First-principles data

- monoclinic Pa₆PS₅ in No. 12: DFT-r2SCAN nearest-neighbour Pa–S distance 2.76 Å, nearest-neighbour Pa–P distance 2.77 Å
- rhombohedral Ba₂SrAs in No. 160: r2SCAN+rVV10 nearest-neighbour Ba–As distance 3.21 Å, nearest-neighbour Sr–Sr distance 4.65 Å
- orthorhombic YMg₃Cu in No. 65: DFT-r2SCAN nearest-neighbour Mg–Cu distance 2.60 Å, nearest-neighbour Y–Cu distance 2.95 Å
- monoclinic Y₂Sc₂C₂N in No. 12: DFT-r2SCAN nearest-neighbour Sc–N distance 2.21 Å, nearest-neighbour Sc–C distance 2.22 Å, nearest-neighbour Y–C distance 2.44 Å
- monoclinic CoU₂S₅ in No. 15: DFT-r2SCAN nearest-neighbour Co–S distance 2.34 Å, nearest-neighbour U–S distance 2.67 Å
- trigonal Cs₃CaMg₂Br₉ in No. 164: r2SCAN+rVV10 nearest-neighbour Mg–Br distance 2.65 Å, nearest-neighbour Ca–Br distance 2.83 Å, nearest-neighbour Cs–Br distance 3.83 Å
- orthorhombic Hf₆Co₅Ir in No. 71: DFT-r2SCAN nearest-neighbour Hf–Co distance 2.73 Å, nearest-neighbour Hf–Ir distance 2.78 Å
- monoclinic ScNiGa in No. 12: DFT-r2SCAN nearest-neighbour Ni–Ni distance 2.37 Å, nearest-neighbour Ni–Ga distance 2.40 Å, nearest-neighbour Sc–Ni distance 2.69 Å
- rhombohedral YAgAu₄Al₂ in No. 166: DFT-r2SCAN nearest-neighbour Au–Al distance 2.65 Å, nearest-neighbour Ag–Au distance 2.82 Å, nearest-neighbour Y–Au distance 3.03 Å